formula, symmetry, theory, remark, result
Ag3Sn2Ge3P6, I-43m, r²SCAN+rVV10, -, volume of the conventional unit cell 1154 Å³; number of atoms in the cell 56
aluminum(III) oxide, Cmc21, rigid-ion Morse (force field), -, volume of the conventional unit cell 237.6 Å³; number of formula units Z 4
LiSn3Sb(PO4)6, R3, DFT (r2SCAN), -, volume of the conventional unit cell (hexagonal axes) 1373 Å³; number of atoms in the cell 105
Nb5CN4, R-3m, vdW-DF3-opt2, -, volume of the conventional unit cell (hexagonal axes) 323.9 Å³; number of formula units Z 3
hexagonal strontium nickelate, -, r²SCAN+U, -, volume of the conventional unit cell (10 atoms) 118.6 Å³
GaNb3O9, Pmc21, DFT (r2SCAN), -, volume of the conventional unit cell 314.1 Å³; number of atoms in the cell 26
CdGeBr6, R3, PBE+D3(BJ), -, volume of the conventional unit cell (hexagonal axes) 709.2 Å³; number of formula units Z 3
MgZnTe2, P-4m2, hybrid DFT (HSE06), -, volume of the conventional unit cell (8 atoms) 250.6 Å³; volume per atom 31.33 Å³
BaMgRh2N2, P4/mmm, HSE12s, -, volume of the conventional unit cell (6 atoms) 108.8 Å³; volume per atom 18.13 Å³
Cd2Hg3Te5, I-4m2, DFT (LDA), -, volume of the conventional unit cell 668.8 Å³; number of formula units Z 2
Sc2SnO2, I4/mmm, hybrid DFT (HSE06), -, volume of the conventional unit cell 170.4 Å³; number of formula units Z 2
Rb2Na2TiSe4, C222, DFT (LDA), -, volume of the conventional unit cell 553.9 Å³; number of atoms in the cell 18
CoPdNi6, P4/mmm, DFT (PBEsol), -, volume of the conventional unit cell 87.69 Å³; number of formula units Z 1; volume per atom 10.96 Å³
ScVO3, R-3, r²SCAN+U, -, volume of the conventional unit cell (hexagonal axes) 328.2 Å³; number of formula units Z 6; volume per atom 10.94 Å³
calcium metavanadate, C2/m, AM05, it relaxed far from the starting structure, volume of the conventional unit cell 275.0 Å³; number of formula units Z 2
K3Mo2O2Cl8, Fmmm, r²SCAN+U+rVV10, -, volume of the conventional unit cell (60 atoms) 1586 Å³
dimolybdenum nitride, Pmmn, hybrid DFT (HSE06), -, volume of the conventional unit cell 70.21 Å³; number of formula units Z 2
Al2PAs, Cc, DFT (PBEsol), -, volume of the conventional unit cell 692.7 Å³; number of formula units Z 8; volume per atom 21.65 Å³
MgLaScO4, Aem2, DFT (PBEsol), -, volume of the conventional unit cell 349.4 Å³; number of formula units Z 4
Ta2Mo3, I4/mmm, hybrid DFT (HSE06), -, volume of the conventional unit cell 162.9 Å³; number of atoms in the cell 10; volume per atom 16.29 Å³
Ti3V2Fe10Sn2Ge2Sb, I4/mmm, DFT (r2SCAN), -, volume of the conventional unit cell 531.6 Å³; number of formula units Z 2
BaV2PbO6, P4/mmm, DFT (PBEsol), doubtful, volume of the conventional unit cell 116.2 Å³; number of formula units Z 1
Ta6AlBi, P4/mmm, DFT (r2SCAN), -, volume of the conventional unit cell (Z = 3) 469.7 Å³
Cs3MgCo2FeO8, P-4, hybrid DFT (HSE06), -, volume of the conventional unit cell (Z = 1) 290.7 Å³